Ge0.21Te0.79 glass was studied in r²SCAN with HSE06's shift (remark: a learned potential made the glass; this method failed a lab check: Tauc gap, between like materials), where its theoretical Tauc band gap equals 0.596 eV.

Within r²SCAN with HSE06's shift, As0.18Sb0.27Se0.55 glass (remark: a learned potential made the glass; this method failed a lab check: Tauc gap, between like materials) is found to have a theoretical Tauc band gap of 1.291 eV.

Within r²SCAN with HSE06's shift, Ge0.19Sb0.39Te0.24Se0.18 glass (remark: a learned potential made the glass; this method failed a lab check: Tauc gap, between like materials) is found to have a theoretical Tauc band gap of 0.465 eV.

Within r²SCAN with HSE06's shift, Al0.57Si0.26B0.1Y0.07O1.63 glass (remark: a learned potential made the glass) is found to have a theoretical Tauc band gap of 6.355 eV and a refractive index at 633 nm of 1.615.

Ge0.26Sb0.29Te0.4Se0.05 glass was studied in r²SCAN with HSE06's shift (remark: a learned potential made the glass; this method failed a lab check: Tauc gap, between like materials), where its theoretical Tauc band gap equals 0.411 eV.

amorphous Sn73Al27 oxide was studied in r²SCAN with HSE06's shift (remark: a learned potential made the glass), where its theoretical Tauc band gap equals 2.66 eV and its refractive index at 633 nm equals 1.986.

hafnium yttrium aluminum oxynitride glass (Y/(Hf+Y+Al) = 0.3, Al/(Hf+Y+Al) = 0.16, N/(N+O) = 0.4) was studied in r²SCAN with HSE06's shift (remark: a learned potential made the glass), where its theoretical Tauc band gap equals 3.601 eV and its refractive index at 633 nm equals 2.281.

Al0.62Zr0.24Hf0.14O1.69 glass was studied in r²SCAN with HSE06's shift (remark: a learned potential made the glass), where its theoretical Tauc band gap equals 5.483 eV and its refractive index at 633 nm equals 1.903.

silicon boron oxynitride glass (B/(Si+B) = 0.37, N/(N+O) = 0.12) was studied in r²SCAN with HSE06's shift (remark: a learned potential made the glass), where its theoretical Tauc band gap equals 6.529 eV and its refractive index at 633 nm equals 1.513.

amorphous Zr54Al46 oxynitride with 45% N was studied in r²SCAN with HSE06's shift (remark: a learned potential made the glass), where its theoretical Tauc band gap equals 3.466 eV and its refractive index at 633 nm equals 2.293.

Ta0.87Hf0.07Ti0.06O2.43 glass was studied in r²SCAN with HSE06's shift (remark: a learned potential made the glass), where its theoretical Tauc band gap equals 4.523 eV and its refractive index at 633 nm equals 2.129.

Within r²SCAN with HSE06's shift, Al0.7Ta0.24Ti0.06O1.77 glass (remark: a learned potential made the glass) is found to have a theoretical Tauc band gap of 4.710 eV and a refractive index at 633 nm of 1.851.

Nb0.38Ti0.28W0.18Zr0.16O2.37 glass was studied in r²SCAN with HSE06's shift (remark: a learned potential made the glass), where its theoretical Tauc band gap equals 4.024 eV and its refractive index at 633 nm equals 2.188.

silicon aluminum oxynitride glass (Al/(Si+Al) = 0.19, N/(N+O) = 0.5) was studied in r²SCAN with HSE06's shift (remark: a learned potential made the glass), where its theoretical Tauc band gap equals 5.270 eV and its refractive index at 633 nm equals 1.775.

Within r²SCAN with HSE06's shift, amorphous Si26Ti12Ba6Te56 oxide (remark: a learned potential made the glass) is found to have a theoretical Tauc band gap of 3.675 eV and a refractive index at 633 nm of 1.974.

Within r²SCAN with HSE06's shift, Al0.54Hf0.25Si0.21O1.73 glass (remark: a learned potential made the glass) is found to have a theoretical Tauc band gap of 5.981 eV and a refractive index at 633 nm of 1.759.

Within r²SCAN with HSE06's shift, Zr0.5Ti0.39Bi0.11O1.945 glass (remark: a learned potential made the glass) is found to have a theoretical Tauc band gap of 4.14 eV and a refractive index at 633 nm of 2.300.

Within r²SCAN with HSE06's shift, La0.41Hf0.36Ti0.23O1.795 glass (remark: a learned potential made the glass) is found to have a theoretical Tauc band gap of 4.600 eV and a refractive index at 633 nm of 2.103.